Ba₂OTe(001)/Cu₃TaSe₄(100) heterojunction
functional: r2SCAN+rVV10 with HSE06 band edges
valence band offset (Ba₂OTe relative to Cu₃TaSe₄): 0.436 eV
conduction band offset (Ba₂OTe relative to Cu₃TaSe₄): 0.457 eV

Nb1 S4 Se2 Sn2 [C2/m]
functional: rVV10
K0: 36 GPa

Cu(100) grown on orthorhombic SrZrO₃(010)
functional: r2SCAN+rVV10
smallest cross-interface atomic separation: 2.00 Å
interface dipole: 1.49 eV

CaIrIn2Al2 [Pmma]
functional: r2SCAN
PDOS(EF) of calcium 3d orbitals per eV per atom of Ca: 0.18
PDOS(EF) of iridium 5d orbitals per eV per atom of Ir: 0.18
PDOS(EF) of indium 5s orbitals per eV per atom of In: 0.018
PDOS(EF) of indium 5p orbitals per eV per atom of In: 0.21
PDOS(EF) of aluminum 3p orbitals per eV per atom of Al: 0.13

Ge1 Ni1 Te1 [Pmn2₁]
functional: r2SCAN
average volume of nickel atoms by Bader partitioning: 13.3 Å3
average volume of germanium atoms by Bader partitioning: 18.5 Å3
average volume of tellurium atoms by Bader partitioning: 25.6 Å3

BaCN2 [R-3c], electrons
functional: HSE06 + spin-orbit coupling
thermoelectric power at 900 K and a carrier density of 1e+18 cm⁻³: -607 μV K⁻¹
thermoelectric power at 900 K and a carrier density of 1e+19 cm⁻³: -409 μV K⁻¹
thermoelectric power at 900 K and a carrier density of 1e+20 cm⁻³: -217 μV K⁻¹
thermoelectric power at 900 K and a carrier density of 1e+21 cm⁻³: -56 μV K⁻¹

Zn2 Zr5 [I4/mmm]
functional: r2SCAN
r2SCAN resistivity of a square wire of width 8 nm at room temperature: 60.4 micro-ohm cm

Cr1 O6 Sm1 Te1 [P3̄1c]
functional: r2SCAN, at 300 K with vibrations
vibrationally corrected r²SCAN volume at room temperature: 12.82 Å3/atom

Eu1 Pb3 [Pm3̄m]
functional: r2SCAN
log-log slope of magnetic moment versus volume: 0.02
bulk modulus B: 43.4 GPa

Co1 In8 [I422]
functional: r2SCAN
magnetic moment per atom: 0.06 μB/atom

ordered K₀.₅Rb₀.₅F₂ [Cmmm]
functional: vdW-DF-cx
remark: doubtful: the average over energy may be far from the value at the Fermi level itself, and can even change the other way
N(E) within ~0.4 eV of EF: 0.920 states/eV per atom

Fe2 O4 Sr1 [P2₁/c]
functional: r2SCAN+U
C46: -2.2 GPa

Ni4 O24 Ta7 V1 [P1]
functional: r2SCAN+U
rigidity modulus: 85 GPa
Young's modulus: 221 GPa

W7O6F30 [R-3], on the lattice of Te7O6F30
functional: DD-r2SCANH
theoretical Eg: 6.37 eV

Ni2 Sb1 Te2 [P6₃/mmc]
functional: r2SCAN+rVV10
ωp: 3.64 eV
rms electron group velocity at EF: 4.96 ×10⁵ m/s
figure of merit ρ0λ: 19.4 ×10⁻¹⁶ Ω m²
smallest intraband plasma frequency: 2.56 eV
plasma frequency along the direction where it is highest: 4.07 eV
resistivity × MFP along the best axis: 15.6 ×10⁻¹⁶ Ω m²

Bi1 K1 O2 [C2/c], mobile electrons
functional: HSE06 + spin-orbit coupling
thermoelectric power at 600 K and a carrier density of 1e+18 cm⁻³: -538 μV K⁻¹
thermoelectric power at 600 K and a carrier density of 1e+19 cm⁻³: -341 μV K⁻¹
thermoelectric power at 600 K and a carrier density of 1e+20 cm⁻³: -156 μV K⁻¹
thermoelectric power at 600 K and a carrier density of 1e+21 cm⁻³: -44 μV K⁻¹

Br6 Mn2 Pb1 [C2/m], 2D form, layer count 2
functional: r2SCAN+rVV10
magnetic moment per atom: 1.11 μB/atom

Ge1 I6 K2 [I4/m]
functional: SevenNet-l3i5 (machine-learned potential)
E_form: -0.88 eV per atom

AcBr2I [Cmcm], +2% uniaxial strain along [010]
functional: PBEsol
wavenumber of the lowest-lying optical phonon at the Brillouin zone centre (negative if imaginary): 40.40 cm-1
average ε∞: 4.874
orientationally averaged refractive index in the long-wavelength limit: 2.208

Ge4 La3 Pt2 [C2/m]
functional: r2SCAN
average volume of lanthanum atoms by Bader partitioning: 22.3 Å3
average volume of platinum atoms by Bader partitioning: 25.1 Å3
average volume of germanium atoms by Bader partitioning: 21.8 Å3

AlB2-type TiB₂
functional: PBEsol+DMFT at 600 K with a fixed double counting
magnetic-ion character at the poorer band edge in DMFT, set to 0 if gapless or if a wide band determines the gap: 0.00 %

Fr1 Se3 U1 [Pm3̄m]
functional: r2SCAN+rVV10
electron DOS effective mass: 7.8 m_e
effective density of states for electrons at room temperature: 5.5e+20 per cm³
splitting between the lowest CB and the next like-spin CB: 0.00 eV
hole eff. mass: 0.50 m_e
m*_DOS,h: 2.6 m_e
effective density of states in the valence band at room temperature: 1.1e+20 per cm³

interface of AlP with Cd0.1875Zn0.8125S (substrate: Cd0.1875Zn0.8125S(110))
functional: HSE06 + spin-orbit coupling
remark: this method failed a lab check: barrier for electrons
conduction band offset (Cd0.1875Zn0.8125S relative to AlP): 0.143 eV

Ba6Bi3O [Cmc21]
functional: r2SCAN+rVV10
number of 2p electrons per oxygen atom in filled states: 5.3
centroid of the occupied O 2p PDOS (EF = 0): -4.07 eV